Crystal  Symmetry  Theory  Result
MgZrPd2Cu2Al2  P-4m2  DFT (r2SCAN)  second-order elastic constant C11 193 GPa; second-order elastic constant C12 74.8 GPa; second-order elastic constant C13 115 GPa; second-order elastic constant C33 164 GPa; second-order elastic constant C44 54.5 GPa; second-order elastic constant C66 23.8 GPa
tetragonal C2H12Cl4N4O2OsS2  P-4  r2SCAN+rVV10  second-order elastic constant C16 -0.7 GPa